## BaGe$_{2}$As$_{2}$ [No. 105], at 300 K
r2SCAN+rVV10 results
lattice thermal conductivity within one 100 nm grain (a): 1.0 W/(m K)
lattice thermal conductivity within one 100 nm grain (b): 1.0 W/(m K)
lattice thermal conductivity within one 100 nm grain (c): 0.99 W/(m K)

## Si$_{2}$Te [No. 63], at 600 K
r2SCAN+rVV10 results
median speed (heat carriers along the best direction): 2.4 km/s
median lifetime (heat carriers along the best direction): 3.7 ps

## orthorhombic PtGe$_{2}$(110) on top of tetragonal Sr$_{3}$SiO$_{5}$(100)
r2SCAN+rVV10 results
shortest distance across: 1.81 Å
interface dipole: 2.67 eV

## Ni8In2P [P4/mmm]
r2SCAN results
absorption of a small sphere in water (400 to 700 nm): 21 μm²/μm³
absorption of a small sphere in water (700 to 1350 nm): 3.7 μm²/μm³